DFT results

formula & symmetry & functional & result \\
\hline
monoclinic ordered In0.2Sc0.6Al0.2N & Cm & MS2 & cell volume 221.6 Å³; number of atoms in the cell 20 \\
triclinic Te3SeO8 & P-1 & HSE06+D3 & unit-cell volume 345.1 Å³; number of atoms in the cell 24 \\
rhombohedral Zr5Si & R32 & PBEsol & unit cell volume (hexagonal axes, 18 atoms) 371.2 Å³ \\
CaFeF6 & C2/c & r2SCAN+U & conventional cell volume (Z = 4) 443.5 Å³ \\
triclinic LiCN4H2O & P-1 & rVV10 & unit cell volume 181.0 Å³; number of formula units Z 2 \\
rhombohedral chromic oxide & R-3c & PET-OMat-S (machine-learned potential) & volume of the unit cell (hexagonal axes, Z = 6) 309.0 Å³ \\
In2Ga2S2TeSe & P31m & PBE+D3(BJ) & cell volume V 641.6 Å³; number of atoms in the cell 24 \\
tetragonal Sn2Ir2La & I4/mmm & SOGGA & unit cell volume (Z = 2) 213.2 Å³ \\
trigonal Sn2La & P-3m1 & SG4 & unit cell volume 86.37 Å³; number of formula units Z 1; volume per atom 28.79 Å³ \\
Zn2CrFe3O8 & R-3m & PBE+U & cell volume (hexagonal axes, 42 atoms) 464.1 Å³ \\
monoclinic ordered La2Te1.5Se0.5S & Pm & r2SCAN+D3(BJ) & unit cell volume 347.7 Å³; number of atoms in the cell 10 \\
tetragonal PbCl2F & I4/mmm & PBEsol & unit cell volume (Z = 4) 510.3 Å³; volume per atom 31.89 Å³ \\